Computed values

Formula & Space group & Method & Remark & Result \\
\hline
Fe$_{6}$Sc$_{2}$Ge$_{3}$ & P$\bar{6}$2m & r2SCAN meta-GGA & - & magnetic moment 0.00 μB per formula unit \\
NiCdTe & F$\bar{4}$3m & r2SCAN meta-GGA & - & total magnetic moment 0.00 μB per formula unit \\
NpAg$_{3}$S$_{4}$ & P2/c & r2SCAN meta-GGA & - & magnetic moment per formula unit 0.00 μB \\
RbSmSe2 & R-3m & r²SCAN+rVV10 & 4f moments left out & magnetic moment 0.00 μB/formula unit \\
CdBaO$_{2}$ & P4/mmm & r2SCAN meta-GGA & - & net moment per formula unit 0.00 μB \\
CuBe$_{3}$O$_{4}$ & Amm2 & r2SCAN meta-GGA & another spin order may be lower & total magnetic moment per formula unit 1.00 μB \\
AgMg$_{3}$ & Pm$\bar{3}$m & DFT (PBEsol) & - & total spin moment 0.00 μB per formula unit \\
VNbSe$_{4}$ & Pm & r²SCAN+D3(BJ) & another spin order may be lower & magnetic moment 1.98 μB/formula unit \\
CoFeF$_{6}$ & R$\bar{3}$ & r²SCAN+rVV10 & - & net magnetic moment 1.00 μB per formula unit \\
Cu$_{4}$PtPdCo$_{2}$ & P4mm & revTPSS & another spin order may be lower & net moment per formula unit 3.90 μB \\
Mo$_{2}$Nb$_{3}$GdH$_{4}$ & P4/mmm & r2SCAN meta-GGA & - & total magnetic moment 6.98 μB per formula unit \\
La2Rh4FeNiB2 & I4/mmm & rev-vdW-DF2 & another spin order may be lower & magnetic moment per formula unit 1.65 μB \\